| Crystal | Space group | System | Method | Remark | Result |
|---|---|---|---|---|---|
| Cu2MnGaS4 | #121 | - | r2SCAN meta-GGA | - | density of states at the Fermi level 0.41 per eV per atom |
| Rb2TlBr3 | Immm | (001) surface, 7.2 Å film | r2SCAN meta-GGA | - | surface energy per unit area 0.23 J m⁻² |
| Ca3SnTe4 | #123 | - | HSE06 hybrid DFT | - | ion-clamped dielectric constant 11.3; refr. index 3.36; birefringence 0.883; reflectivity below the band gap 0.293; electronic dipole polarizability 47.4 Å³ per formula unit |
| Ca2ZnTe3 | P-3m1 | - | HSE06 hybrid DFT | - | calculated VBM–CBM gap 1.50 eV |
| AgRuO4 | #2 | - | r2SCAN shifted to the HSE06 gap | - | calculated absorption onset relative to the band gap 0.03 eV; absorption threshold for vertical transitions at α = 10 μm⁻¹ 1.39 eV; coefficient of direct absorption for 589 nm light 52 per μm; ideal solar cell efficiency for a 0.5 μm thick absorber with direct absorption only 32.5 % |
| Tb2SiCl2 | P-3m1 | Fe on Tb's site, in the growth that favours it most | r2SCAN+rVV10 with HSE06 band edges | - | E_form at the VBM (q = +2) 3.31 eV; E_form at the VBM (q = +1) 3.27 eV; E_form at the VBM (q = 0) 3.25 eV; E_form at the VBM (q = -1) 3.40 eV; E_form at the VBM (q = -2) 4.06 eV |
| Tl2ZrI2Br4 | #12 | - | r2SCAN+rVV10 | - | hole effective mass mh* at 14° from the (100) normal 1.1 m0; effective hole mass along a direction tilted 14° from the c axis 1.4 m0; mh* along b 3.8 m0 |
| beta-RbCrCl3 (100) surface | #12 | t_film = 6.0 Å | HISS | not the ground state; doubtful: it includes the strain energy of another functional's geometry | surface energy per unit area 0.11 J m⁻² |
| CaSn2O5 | #63 | - | r2SCAN meta-GGA | - | effective electron mass in the c direction 0.28 m0; electron effective mass along a 0.29 m0; effective electron mass in the b direction 0.36 m0 |
| NiIr3Sb8 | #10 | - | r2SCAN meta-GGA | - | plasma frequency 3.61 eV; Fermi velocity vF (rms) 6.07 ×10⁵ m/s; bulk resistivity × electron mean free path 23.8 ×10⁻¹⁶ Ω m²; minimum plasma frequency 2.50 eV; maximum plasma frequency 4.55 eV; resistivity × MFP along the best axis 14.9 ×10⁻¹⁶ Ω m² |
| Ta7Ir | #139 | - | SevenNet-0 (machine-learned potential) | - | softest optical mode frequency at q = 0 (negative if unstable) 55.53 cm-1 |
| Na3NiSc2O6 | #12 | - | r2SCAN+U | - | E_above_hull 45 meV per atom; ρ_calc 3.93 g/cm^3 |
| Ti2Pd9Al | #123 | - | r2SCAN meta-GGA | - | calculated VBM–CBM gap 0.00 eV |
| HgCdSTe | R3m | +2% biaxial strain in the (0001) plane, other dimensions held | HSE06 hybrid DFT | - | calculated VBM–CBM gap 0.00 eV |
| CaNiIrGe2 | #119 | - | r2SCAN meta-GGA | - | Ni atomic magnetic moment μ(Ni) 0.36 μB; Ir atomic magnetic moment μ(Ir) 0.12 μB |
| Na3ReO5 | #152 | - | r2SCAN meta-GGA | - | average Bader volume of Na 8.4 Å3; average Bader volume of Re 10.3 Å3; average Bader volume of O 16.5 Å3 |